Simulation summary

r²SCAN run on RhZnCa₂O₅ in Cmc2₁ finished: volume per atom = 11.5 Å3/atom
SevenNet-0 (machine-learned potential) run on ZrBiCuS₄ in Imma, P = 0.5 GPa finished: lowest q = 0 optical phonon frequency ν_opt (minus sign if imaginary) = 32.95 cm-1
r²SCAN run on ordered Mg₀.₅Zn₀.₅Sn in P4/mmm finished: width of the hyperbolic region = 0.00 eV, average interband contribution to Im(ε) in the 800–2500 nm range = 42
r²SCAN run on amorphous Sn₃₃.₃₃O₆₆.₆₇, F incorporated on the O site, site-averaged, EF at the VBM, chemical potentials referenced to molecular F₂ and O₂ (remark: the same calculation in HSE06 failed its lab check; a learned potential made the glass; only 1 of 6 sites gave a value) finished: ΔHf of the defect, charge state 0 = -0.47 eV
r²SCAN run on ordered In₀.₅GaAl₀.₅PN in P2, -2% uniaxial deformation along [010] finished: DOS within ~0.2 eV of EF = 0.040 states/eV per atom, energy relative to the unstrained structure = 2.024 meV/atom, uniaxial stress (+ tensile, − compressive) = -1.910 GPa
HSE06 run on C-type scandium sesquioxide, Si–Si defect pair (Si_Sc–Si_Sc) finished: metastable double donor level (2+/+) above Ev = 4.95 eV, metastable double donor level (2+/+) below Ec = 0.75 eV, metastable donor level (+/0) above Ev = 4.86 eV, metastable donor level (+/0) below Ec = 0.84 eV, metastable acceptor level (0/-) above Ev = 5.34 eV, metastable acceptor level (0/-) below Ec = 0.36 eV
r²SCAN run on Au3Ag7In2 in P3m1, neutral Au-on-Ag antisite (site 3 of 7), 48-atom cell finished: DOS within ~0.4 eV of EF = 0.309 states/eV per atom
r²SCAN+rVV10 run on In₃IBrCl in P2₁/m finished: unsigned quadrupole coupling constant (QCC) of Br = 7.98 MHz, highest zero-field quadrupole resonance frequency of the Br nuclei = 4.50 MHz, Vzz(Cl) = -3.56 ×10²¹ V/m², quadrupole asymmetry parameter for chlorine = 0.34, unsigned quadrupole coupling constant (QCC) of Cl = 7.03 MHz, highest zero-field quadrupole resonance frequency of the Cl nuclei = 3.58 MHz
r²SCAN+rVV10 run on amorphous 52.3ZrO₂–31.4HfO₂–9.9Ta₂O₅–6.4Al₂O₃ (mol%) (remark: a learned potential made the glass) finished: density = 6.852 g cm⁻³, Young's modulus (Y) = 133.709 GPa, average cation coordination number = 6.190, average bond length = 2.074 Å, energy of formation = -3.505 eV atom⁻¹
PBEsol run on Y3Pd2Ga in P4/mmm (remark: without LO-TO splitting) finished: highest-frequency Γ mode without LO–TO splitting = 183 cm-1
HSE06 run on amorphous Hf₃₃.₃₃O₆₆.₆₇, Al incorporated on the Hf site, arithmetic mean over sites (remark: this method failed its lab check; a learned potential made the glass; the carrier often lies away from the defect) finished: acceptor level (0/-) above Ev = 1.07 eV, acceptor level (0/-) below Ec = 4.55 eV
HSE06 run on PbRb₂O₃ in C2/m finished: theoretical direct band gap = 2.22 eV, theoretical band gap in the presence of spin-orbit coupling = 2.11 eV
HSE06 run on ordered In₀.₂₅Ga₀.₅Al₀.₂₅As in I4̄2m finished: E_form = -0.47 eV atom⁻¹
r²SCAN+rVV10 run on KCeSiS4 in P21 finished: Js = 0.066 T
r²SCAN+rVV10 run on hexagonal YCu₅(101̄0) on top of orthorhombic magnesium silicon nitride (120) (remark: this method failed a lab check: work of separation) finished: interface separation energy = 3.05 J/m^2
B3PW91 run on CoAgSeS in Cm finished: theoretical bandgap energy = 1.19 eV